Simulation summary

Q: What does r2SCAN give for Ag7Se (silver selenide) [Fm-3m]?
A: The mean Bader charge (Ag) is 0.06 e and the mean Bader charge (Se) is -0.42 e.

Q: What does r2SCAN give for rhombohedral potassium iodate?
A: The mean electron mass is 0.51 m_e.